Calculated properties

LiLa4CoO8 (space group #65) by r2SCAN+U shifted to the HSE06 gap => long-wavelength index of refraction 2.15, electronic contribution to the dielectric constant 4.61, refractive index at 589 nm 2.20, static electronic birefringence 0.025, birefringence (λ = 589 nm) 0.041, Abbe coefficient 27
HoYCBr2 (space group #156) by r2SCAN+rVV10 shifted to the HSE06 gap => long-wavelength index of refraction 2.60, electronic contribution to the dielectric constant 6.78, refractive index at 589 nm 2.52, static electronic birefringence 0.296, birefringence (λ = 589 nm) 0.107, energy at which direct absorption first reaches 1 per micrometre 1.62 eV
Rb2Tl2Se3 (space group #12) by r2SCAN+rVV10 shifted to the HSE06 gap => long-wavelength index of refraction 3.18, electronic contribution to the dielectric constant 10.1, static electronic birefringence 2.116, birefringence (λ = 589 nm) 2.891, energy at which direct absorption first reaches 1 per micrometre 1.01 eV, calculated absorption edge offset above E_g 0.33 eV
CeAsO3 (space group #14) by r2SCAN+U shifted to the HSE06 gap => long-wavelength index of refraction 1.98, electronic contribution to the dielectric constant 3.94, refractive index at 589 nm 2.02, static electronic birefringence 0.045, birefringence (λ = 589 nm) 0.049, Abbe coefficient 41
Cs3Li2Br3Cl2 (space group #139) by r2SCAN+rVV10 shifted to the HSE06 gap => long-wavelength index of refraction 1.66, electronic contribution to the dielectric constant 2.76, refractive index at 589 nm 1.69, static electronic birefringence 0.008, birefringence (λ = 589 nm) 0.008, Abbe coefficient 42
C13H15N5O2S (space group P-1) by r2SCAN+rVV10 shifted to the HSE06 gap => long-wavelength index of refraction 1.80, electronic contribution to the dielectric constant 3.22, refractive index at 589 nm 1.85, static electronic birefringence 0.455, birefringence (λ = 589 nm) 0.530, Abbe coefficient 18
K2CdSb(SH)S3 (space group #2) by r2SCAN+rVV10 shifted to the HSE06 gap => long-wavelength index of refraction 2.13, electronic contribution to the dielectric constant 4.53, refractive index at 589 nm 2.23, static electronic birefringence 0.139, birefringence (λ = 589 nm) 0.179, Abbe coefficient 14
Cu2ZrSe2S (space group #12) by r2SCAN shifted to the HSE06 gap => long-wavelength index of refraction 3.06, electronic contribution to the dielectric constant 9.35, refractive index at 589 nm 3.62, static electronic birefringence 0.149, birefringence (λ = 589 nm) 0.556, energy at which direct absorption first reaches 1 per micrometre 1.49 eV
Rb2LiVF6 (space group #225) by r2SCAN+U shifted to the HSE06 gap => long-wavelength index of refraction 1.50, electronic contribution to the dielectric constant 2.26, refractive index at 589 nm 1.51, Abbe coefficient 81, energy at which direct absorption first reaches 1 per micrometre 3.73 eV, calculated absorption edge offset above E_g 0.14 eV
CsMgPuF6 (space group #74) by r2SCAN shifted to the HSE06 gap => long-wavelength index of refraction 1.49, electronic contribution to the dielectric constant 2.23, refractive index at 589 nm 1.50, static electronic birefringence 0.020, birefringence (λ = 589 nm) 0.024, Abbe coefficient 74
K2AtBr5 (space group #2) by r2SCAN shifted to the HSE06 gap + SOC => long-wavelength index of refraction 2.17, electronic contribution to the dielectric constant 4.69, static electronic birefringence 1.047, birefringence (λ = 589 nm) 3.330, energy at which direct absorption first reaches 1 per micrometre 2.01 eV, calculated absorption edge offset above E_g 0.03 eV
Li3Fe2HP4O14 (space group #2) by r2SCAN+U shifted to the HSE06 gap => long-wavelength index of refraction 1.62, electronic contribution to the dielectric constant 2.62, refractive index at 589 nm 1.63, static electronic birefringence 0.044, birefringence (λ = 589 nm) 0.047, Abbe coefficient 63
Ag2SeS3 (space group #9) by r2SCAN shifted to the HSE06 gap => long-wavelength index of refraction 2.68, electronic contribution to the dielectric constant 7.19, refractive index at 589 nm 3.03, static electronic birefringence 0.308, birefringence (λ = 589 nm) 0.495, energy at which direct absorption first reaches 1 per micrometre 2.40 eV
Rb2WF7 (space group #15) by r2SCAN+U shifted to the HSE06 gap => long-wavelength index of refraction 1.54, electronic contribution to the dielectric constant 2.37, refractive index at 589 nm 1.56, static electronic birefringence 0.026, birefringence (λ = 589 nm) 0.027, energy at which direct absorption first reaches 1 per micrometre 5.32 eV
Ba2InBiO (space group #11) by r2SCAN+rVV10 shifted to the HSE06 gap => long-wavelength index of refraction 3.35, electronic contribution to the dielectric constant 11.2, refractive index at 589 nm 3.54, static electronic birefringence 0.727, birefringence (λ = 589 nm) 1.153, energy at which direct absorption first reaches 1 per micrometre 0.60 eV
Rb2LiCaCl5 (space group #36) by r2SCAN+rVV10 shifted to the HSE06 gap => long-wavelength index of refraction 1.61, electronic contribution to the dielectric constant 2.59, refractive index at 589 nm 1.63, static electronic birefringence 0.013, birefringence (λ = 589 nm) 0.014, Abbe coefficient 51
AlVO4 (space group Pnc2) by r2SCAN shifted to the HSE06 gap => long-wavelength index of refraction 2.42, electronic contribution to the dielectric constant 5.86, refractive index at 589 nm 2.58, static electronic birefringence 0.307, birefringence (λ = 589 nm) 0.392, Abbe coefficient 11
CoAl2Br8 (space group #12) by r2SCAN+U+rVV10 shifted to the HSE06 gap => long-wavelength index of refraction 1.83, electronic contribution to the dielectric constant 3.35, refractive index at 589 nm 1.87, static electronic birefringence 0.058, birefringence (λ = 589 nm) 0.066, Abbe coefficient 30
C11H7O3Re (space group P-1) by r2SCAN+rVV10 shifted to the HSE06 gap => long-wavelength index of refraction 1.92, electronic contribution to the dielectric constant 3.70, refractive index at 589 nm 1.98, static electronic birefringence 0.122, birefringence (λ = 589 nm) 0.142, Abbe coefficient 22
Fr2SnO3 (space group #63) by r2SCAN shifted to the HSE06 gap => long-wavelength index of refraction 1.87, electronic contribution to the dielectric constant 3.49, refractive index at 589 nm 1.91, static electronic birefringence 0.016, birefringence (λ = 589 nm) 0.018, Abbe coefficient 30
PrSCl (space group #14) by r2SCAN+rVV10 shifted to the HSE06 gap => long-wavelength index of refraction 2.15, electronic contribution to the dielectric constant 4.61, refractive index at 589 nm 2.23, static electronic birefringence 0.141, birefringence (λ = 589 nm) 0.175, Abbe coefficient 18
Cs3Sm(PO4)2 (space group #164) by r2SCAN shifted to the HSE06 gap => long-wavelength index of refraction 1.67, electronic contribution to the dielectric constant 2.80, refractive index at 589 nm 1.69, static electronic birefringence 0.023, birefringence (λ = 589 nm) 0.024, Abbe coefficient 61
Ca5MnO6 (space group #12) by r2SCAN+U shifted to the HSE06 gap => long-wavelength index of refraction 1.86, electronic contribution to the dielectric constant 3.46, refractive index at 589 nm 1.89, static electronic birefringence 0.005, birefringence (λ = 589 nm) 0.005, Abbe coefficient 40
Co2GeF8 (space group #2) by r2SCAN+U shifted to the HSE06 gap => long-wavelength index of refraction 1.52, electronic contribution to the dielectric constant 2.31, refractive index at 589 nm 1.53, static electronic birefringence 0.014, birefringence (λ = 589 nm) 0.014, Abbe coefficient 69
TlRuF6 (space group #166) by r2SCAN shifted to the HSE06 gap => long-wavelength index of refraction 1.83, electronic contribution to the dielectric constant 3.34, refractive index at 589 nm 1.91, static electronic birefringence 0.042, birefringence (λ = 589 nm) 0.071, energy at which direct absorption first reaches 1 per micrometre 2.87 eV
K2LiPaTe4 (space group #10) by r2SCAN+rVV10 shifted to the HSE06 gap => long-wavelength index of refraction 2.56, electronic contribution to the dielectric constant 6.54, refractive index at 589 nm 2.90, static electronic birefringence 0.328, birefringence (λ = 589 nm) 0.879, energy at which direct absorption first reaches 1 per micrometre 1.80 eV
La4VOSe6 (space group #186) by r2SCAN shifted to the HSE06 gap => long-wavelength index of refraction 2.61, electronic contribution to the dielectric constant 6.81, refractive index at 589 nm 2.77, static electronic birefringence 0.040, birefringence (λ = 589 nm) 0.061, Abbe coefficient 12
SrScO(BO3) (space group #62) by r2SCAN shifted to the HSE06 gap => long-wavelength index of refraction 1.77, electronic contribution to the dielectric constant 3.14, refractive index at 589 nm 1.79, static electronic birefringence 0.022, birefringence (λ = 589 nm) 0.023, Abbe coefficient 51
RaCo2(PO4)2·H2O (space group #5) by r2SCAN+U shifted to the HSE06 gap => long-wavelength index of refraction 1.69, electronic contribution to the dielectric constant 2.85, refractive index at 589 nm 1.70, static electronic birefringence 0.018, birefringence (λ = 589 nm) 0.019, Abbe coefficient 59
CaSn2O3 (space group #62) by r2SCAN+rVV10 shifted to the HSE06 gap => long-wavelength index of refraction 2.33, electronic contribution to the dielectric constant 5.44, refractive index at 589 nm 2.57, static electronic birefringence 0.076, birefringence (λ = 589 nm) 0.207, energy at which direct absorption first reaches 1 per micrometre 2.51 eV
ZnNi2TeO6 (space group #58) by r2SCAN+U shifted to the HSE06 gap => long-wavelength index of refraction 2.00, electronic contribution to the dielectric constant 4.02, refractive index at 589 nm 2.05, static electronic birefringence 0.052, birefringence (λ = 589 nm) 0.051, Abbe coefficient 27
Ba2CoNpO6 (space group Fm-3m) by r2SCAN+U shifted to the HSE06 gap => long-wavelength index of refraction 2.23, electronic contribution to the dielectric constant 4.96, refractive index at 589 nm 2.33, Abbe coefficient 15, energy at which direct absorption first reaches 1 per micrometre 3.40 eV, calculated absorption edge offset above E_g 0.33 eV